| Formula | Space group | Functional | Result |
|---|---|---|---|
| C10H8CdN2O2S2 | P21/c | r2SCAN+rVV10 | shear modulus 6.2 GPa; Young's modulus 16.5 GPa; Poisson ratio 0.34; density 2.17 g/cm³; hydrostatic bulk modulus 16.7 GPa; universal anisotropy index 2.0 |
| TaTe3 | Cmcm | r2SCAN+rVV10 | shear modulus 27.3 GPa; Young's modulus 67.3 GPa; Poisson ratio 0.23; density 8.71 g/cm³; hydrostatic bulk modulus 37.2 GPa; universal anisotropy index 2.1 |
| HfW6O12 | R-3 | r2SCAN meta-GGA | shear modulus 70 GPa; Young's modulus 176 GPa |
| Hf2N2Te | Immm | r2SCAN meta-GGA | shear modulus 48 GPa; Young's modulus 127 GPa |